Simulation summary

r2SCAN run on Cs2U2O7 (space group C2/m, monoclinic), T = 300 K finished: phonon thermal conductivity along the a axis = 1.8 W m-1 K-1, lattice thermal conductivity along the b axis = 1.8 W m-1 K-1, c-axis phonon thermal conductivity kph = 0.89 W m-1 K-1
r2SCAN run on Mg3WN3 (space group Cmcm), at 600 K finished: phonon thermal conductivity along the a axis = 5.6 W m-1 K-1, lattice thermal conductivity along the b axis = 5.4 W m-1 K-1, c-axis phonon thermal conductivity kph = 5.1 W m-1 K-1
r2SCAN+U run on La2NiCoO6 (space group R-3, rhombohedral), T = 300 K finished: phonon thermal conductivity along the a axis = 3.0 W m-1 K-1, lattice thermal conductivity along the b axis = 3.0 W m-1 K-1, c-axis phonon thermal conductivity kph = 3.4 W m-1 K-1
r2SCAN run on Ca2Ag3TaO6 (space group C2/m, monoclinic), T = 600 K finished: phonon thermal conductivity along the a axis = 2.5 W m-1 K-1, lattice thermal conductivity along the b axis = 2.6 W m-1 K-1, c-axis phonon thermal conductivity kph = 4.8 W m-1 K-1
r2SCAN run on Ba2CePtO6 (space group Fm-3m, cubic), T = 300 K finished: κph = 5.7 W m-1 K-1, lattice thermal conductivity κ_pure of isotopically pure material = 5.7 W m-1 K-1, lattice thermal conductivity κL for 100 nm grains = 4.5 W m-1 K-1, phonon thermal diffusivity = 2.5 mm²/s, constant-volume heat capacity = 2.29 MJ/(m³ K), heat-capacity-weighted anharmonic phonon linewidth as a percentage of frequency = 1.8
r2SCAN run on C49 HfSi2, T = 600 K (remark: metallic, and in good metals electrons carry most of the heat; by r2SCAN, their part is 44 W/(m K) at 300 K; the lattice part leaves out scattering by electrons, so may be too high) finished: phonon thermal conductivity along the a axis = 10 W m-1 K-1, lattice thermal conductivity along the b axis = 5.8 W m-1 K-1, c-axis phonon thermal conductivity kph = 13 W m-1 K-1
r2SCAN+rVV10 run on K3AsS3 (space group P213, cubic), T = 300 K finished: κph = 0.43 W m-1 K-1, lattice thermal conductivity κ_pure of isotopically pure material = 0.44 W m-1 K-1, lattice thermal conductivity κL for 100 nm grains = 0.40 W m-1 K-1, phonon thermal diffusivity = 0.32 mm²/s, constant-volume heat capacity = 1.36 MJ/(m³ K), heat-capacity-weighted anharmonic phonon linewidth as a percentage of frequency = 5.6
r2SCAN run on BaIn2Si3O10 (space group P21/m), at 600 K finished: phonon thermal conductivity along the a axis = 2.1 W m-1 K-1, lattice thermal conductivity along the b axis = 1.9 W m-1 K-1, c-axis phonon thermal conductivity kph = 2.4 W m-1 K-1
r2SCAN+U run on Na14Mn2O9 (space group P-3, trigonal), T = 300 K finished: phonon thermal conductivity along the a axis = 4.2 W m-1 K-1, lattice thermal conductivity along the b axis = 4.2 W m-1 K-1, c-axis phonon thermal conductivity kph = 4.0 W m-1 K-1
r2SCAN+rVV10 run on CaIn2Se4 (space group Cccm, orthorhombic), T = 600 K finished: phonon thermal conductivity along the a axis = 1.0 W m-1 K-1, lattice thermal conductivity along the b axis = 0.52 W m-1 K-1, c-axis phonon thermal conductivity kph = 0.50 W m-1 K-1
r2SCAN+rVV10 run on TaTe4 (space group P4/ncc, tetragonal), T = 300 K (remark: metallic, and in good metals electrons carry most of the heat; the lattice part leaves out scattering by electrons, so may be too high) finished: phonon thermal conductivity along the a axis = 2.5 W m-1 K-1, lattice thermal conductivity along the b axis = 2.5 W m-1 K-1, c-axis phonon thermal conductivity kph = 6.0 W m-1 K-1
r2SCAN+U run on MgZnMn2O6 (space group R3), at 600 K finished: κph = 5.3 W m-1 K-1, lattice thermal conductivity κ_pure of isotopically pure material = 5.3 W m-1 K-1, lattice thermal conductivity κL for 100 nm grains = 3.7 W m-1 K-1, phonon thermal diffusivity = 1.4 mm²/s, constant-volume heat capacity = 3.89 MJ/(m³ K), heat-capacity-weighted anharmonic phonon linewidth as a percentage of frequency = 2.6